First-principles data

SrZn3Sb3 (space group P63/m)
functional: r2SCAN+rVV10
E above hull: 104 meV per atom
cohesive energy (E_coh): 2.53 eV/atom
N(E_F): 0.35 per eV per atom
bare linear specific-heat coefficient γ_b: 5.81 mJ/(mol K²)
density ρ: 5.17 g/cc
formation energy with SOC: -0.340 eV/atom

Fe3CoPt6 (space group #11)
functional: r2SCAN meta-GGA
E above hull: 47 meV per atom
cohesive energy (E_coh): 5.54 eV/atom
N(E_F): 0.51 per eV per atom
bare linear specific-heat coefficient γ_b: 12.1 mJ/(mol K²)
density ρ: 16.39 g/cc
formation energy with SOC: -0.241 eV/atom

CaInGaSn (space group #47)
functional: r2SCAN meta-GGA
E above hull: 109 meV per atom
cohesive energy (E_coh): 3.00 eV/atom
N(E_F): 0.40 per eV per atom
bare linear specific-heat coefficient γ_b: 3.72 mJ/(mol K²)
density ρ: 5.88 g/cc
formation energy with SOC: -0.351 eV/atom

Fe6CGe2 (space group #189)
functional: PBEsol+DMFT
electronic specific heat coefficient: 198.81 mJ/(mol K²)

Ba2CaPd4Ge3 (space group #115)
functional: r2SCAN meta-GGA
E above hull: 108 meV per atom
cohesive energy (E_coh): 4.12 eV/atom
N(E_F): 0.53 per eV per atom
bare linear specific-heat coefficient γ_b: 12.6 mJ/(mol K²)
density ρ: 7.16 g/cc

Au3SnBi (space group #14)
functional: r2SCAN meta-GGA
E above hull: 58 meV per atom
cohesive energy (E_coh): 3.16 eV/atom
N(E_F): 0.37 per eV per atom
bare linear specific-heat coefficient γ_b: 4.40 mJ/(mol K²)
density ρ: 13.28 g/cc
formation energy with SOC: 0.024 eV/atom

CaHg3F8 (space group Pm-3m)
functional: DFT (PBEsol)
average high-frequency dielectric constant: 3.361
mean linear expansion coefficient α at 300 K: 21.81 ppm/°C
constant-pressure heat capacity at 300 K: 287.2 J/(mol K)
standard entropy at 298.15 K: 376.4 J/(mol K)
static refractive index n(0) averaged over directions: 1.833
n_e − n_o: 0.000

CePuPBr2 (space group P3m1)
functional: r2SCAN+rVV10
E above hull: 0.0 meV per atom
cohesive energy (E_coh): 4.76 eV/atom
N(E_F): 0.46 per eV per atom
bare linear specific-heat coefficient γ_b: 5.40 mJ/(mol K²)
density ρ: 6.53 g/cc
formation energy with SOC: -1.824 eV/atom

PdNi5Se8 (space group F-43m)
functional: PBEsol+DMFT
electronic specific heat coefficient: 26.60 mJ/(mol K²)

YMo2Fe5Co5 (space group #2)
functional: r2SCAN meta-GGA
E above hull: 181 meV per atom
cohesive energy (E_coh): 4.78 eV/atom
N(E_F): 0.82 per eV per atom
bare linear specific-heat coefficient γ_b: 25.1 mJ/(mol K²)
density ρ: 8.23 g/cc

Zr4NbAl3 (space group #123)
functional: r2SCAN meta-GGA
E above hull: 84 meV per atom
cohesive energy (E_coh): 5.36 eV/atom
N(E_F): 0.39 per eV per atom
bare linear specific-heat coefficient γ_b: 7.44 mJ/(mol K²)
density ρ: 5.72 g/cc

LaRh2Si2O (space group #139)
functional: PBEsol+DMFT
electronic specific heat coefficient: 6.876 mJ/(mol K²)

La2CuGa (space group #225)
functional: r2SCAN meta-GGA
E above hull: 75 meV per atom
cohesive energy (E_coh): 4.01 eV/atom
N(E_F): 0.93 per eV per atom
bare linear specific-heat coefficient γ_b: 8.72 mJ/(mol K²)
density ρ: 6.60 g/cc

Ru2AlAs (space group #123)
functional: r2SCAN meta-GGA
E above hull: 123 meV per atom
cohesive energy (E_coh): 5.17 eV/atom
N(E_F): 0.24 per eV per atom
bare linear specific-heat coefficient γ_b: 2.28 mJ/(mol K²)
density ρ: 9.37 g/cc

MoVTe4 (space group #187), ε_[1-100] = -1.5%, uniaxial
functional: PBEsol+DMFT
electronic specific heat coefficient: 19.560 mJ/(mol K²)

La6IrPt2Br3 (space group #12)
functional: r2SCAN+rVV10
E above hull: 0.0 meV per atom
cohesive energy (E_coh): 5.59 eV/atom
N(E_F): 0.71 per eV per atom
bare linear specific-heat coefficient γ_b: 20.2 mJ/(mol K²)
density ρ: 7.61 g/cc
formation energy with SOC: -1.438 eV/atom

G-La2Si2O7 (space group P21/c)
functional: r2SCAN meta-GGA
isochoric molar heat capacity at 50 K: 36 J/(mol K)
isochoric molar heat capacity at 100 K: 89 J/(mol K)
isochoric molar heat capacity at 200 K: 154 J/(mol K)
isochoric molar heat capacity at 298 K: 192 J/(mol K)
isochoric molar heat capacity at 600 K: 244 J/(mol K)
isochoric molar heat capacity at 1000 K: 262 J/(mol K)

BaPdGa (space group #129)
functional: r2SCAN+rVV10
E above hull: 58 meV per atom
cohesive energy (E_coh): 3.87 eV/atom
N(E_F): 0.63 per eV per atom
bare linear specific-heat coefficient γ_b: 4.47 mJ/(mol K²)
density ρ: 6.34 g/cc

Ti4TaFe5 (space group #123)
functional: PBEsol+DMFT
electronic specific heat coefficient: 23.56 mJ/(mol K²)

Ti4TaGe3 (space group #140)
functional: r2SCAN meta-GGA
E above hull: 23 meV per atom
cohesive energy (E_coh): 5.45 eV/atom
N(E_F): 0.67 per eV per atom
bare linear specific-heat coefficient γ_b: 12.56 mJ/(mol K²)
density ρ: 7.60 g/cc
formation energy with SOC: -0.661 eV/atom

Ti2Rh (001) surface (space group #139), film thickness 4.8 Å
functional: PBEsol+DMFT
electronic specific heat coefficient: 12.252 mJ/(mol K²)

Nb4VS8 (space group #194)
functional: r2SCAN meta-GGA
isochoric molar heat capacity at 50 K: 34 J/(mol K)
isochoric molar heat capacity at 100 K: 120 J/(mol K)
isochoric molar heat capacity at 200 K: 237 J/(mol K)
isochoric molar heat capacity at 298 K: 280 J/(mol K)
isochoric molar heat capacity at 600 K: 312 J/(mol K)
isochoric molar heat capacity at 1000 K: 320 J/(mol K)

UNi4P2 (space group #136)
functional: r2SCAN meta-GGA
E above hull: 0.0 meV per atom
cohesive energy (E_coh): 5.14 eV/atom
N(E_F): 0.73 per eV per atom
bare linear specific-heat coefficient γ_b: 12.11 mJ/(mol K²)
density ρ: 9.87 g/cc
formation energy with SOC: -0.744 eV/atom

NiZnGa (space group P42/mmc)
functional: r2SCAN meta-GGA
E above hull: 42 meV per atom
cohesive energy (E_coh): 3.28 eV/atom
N(E_F): 0.37 per eV per atom
bare linear specific-heat coefficient γ_b: 2.64 mJ/(mol K²)
density ρ: 7.28 g/cc